Computed values

crystal  space group  method  magnetic moment [μB per atom]
Ni5Al3  Im-3m  r²SCAN  0.00